DFT results

MgThN2 (Pnma) was studied in r²SCAN, where its incompressibility equals 157 GPa.
Pd12Cu3Ga (P4/mmm) was studied in r²SCAN, where its interband ε2 at 3 eV equals 9.6 and its interband ε2 at 5 eV equals 6.2.
cubic gadolinium ruthenate (No. 227) was studied in r²SCAN, where its vibrational free energy F_vib at T = 50 K equals 63 meV per atom, its vibrational free energy F_vib at T = 100 K equals 61 meV per atom, its vibrational free energy F_vib at T = 200 K equals 52 meV per atom, its vibrational free energy F_vib at T = 298 K equals 35 meV per atom, its vibrational free energy F_vib at T = 600 K equals -54 meV per atom and its vibrational free energy F_vib at T = 1000 K equals -228 meV per atom.
rhombohedral Rb₂HgSnBr₆ (No. 148) was studied in r2SCAN+rVV10 shifted to the HSE06 gap, where its calculated E_onset − Eg equals 0.79 eV, its lowest photon energy with direct absorption coefficient α_dir ≥ 10 μm⁻¹ equals 1.84 eV, its direct absorption coefficient at 589 nm equals 37 per μm and its η_max of an ideal 0.5 μm thick solar cell (direct transitions only) equals 12.6 %.